When CaHo2O4 [No. 227] is calculated with r²SCAN, the volume of the conventional unit cell is 870.2 Å³, the number of formula units Z is 8 and the volume per atom is 15.54 Å³. We ran r2SCAN+D4 on CsCuSe2Zn [No. 67] and found that its volume of the conventional unit cell (Z = 4) is 542.2 Å³ and its volume per atom is 27.11 Å³. When NaNbO6SrV [No. 98] is calculated with r²SCAN, the volume of the conventional unit cell is 944.0 Å³, the number of formula units Z is 8 and the volume per atom is 11.80 Å³. When Ag3S2SbSe2 [No. 5] is calculated with HSE, the volume of the conventional unit cell is 419.2 Å³ and the number of formula units Z is 2. When antiperovskite InLa3O [No. 221] is calculated with DFT-LDA, the volume of the conventional unit cell is 125.1 Å³ and the number of formula units Z is 1. We ran r²SCAN on ordered In0.5Ga0.5P0.5As0.5 [No. 24] and found that its volume of the conventional unit cell is 385.6 Å³ and its number of atoms in the cell is 16. We ran r²SCAN on LaN3Yb2 [No. 194] and found that its volume of the conventional unit cell (Z = 2) is 179.6 Å³ and its volume per atom is 14.97 Å³. We ran r²SCAN on Ca2H8RbRh [No. 164] and found that its volume of the conventional unit cell (12 atoms) is 191.6 Å³. When TlBiSnS3 [P21/m] is calculated with r2SCAN+rVV10, the volume of the conventional unit cell is 311.5 Å³ and the number of formula units Z is 2. We ran r2SCAN+U on NaLi2CeI6 [R3] and found that its volume of the conventional unit cell (hexagonal axes) is 1108 Å³ and its number of formula units Z is 3. When Ge2SiC [R-3m] is calculated with r2SCAN+rVV10, the volume of the conventional unit cell (hexagonal axes, Z = 6) is 428.0 Å³. We ran r2SCAN+SOC on B2 LuZn [No. 221] and found that its volume of the conventional unit cell (Z = 1) is 41.24 Å³. We ran GGA-PBE on BiIn2P [No. 160] and found that its volume of the conventional unit cell (hexagonal axes) is 400.7 Å³, its number of atoms in the cell is 12 and its volume per atom is 33.39 Å³. When Br3CsYb [No. 221] is calculated with r²SCAN, the volume of the conventional unit cell is 185.9 Å³, the number of formula units Z is 1 and the volume per atom is 37.19 Å³. We ran r2SCAN+rVV10 on GeNiSc2 [No. 11] and found that its volume of the conventional unit cell (Z = 2) is 142.6 Å³. When BInIrNi2 [No. 123] is calculated with PET-OMat-S (machine-learned potential), the volume of the conventional unit cell is 64.65 Å³ and the number of formula units Z is 1.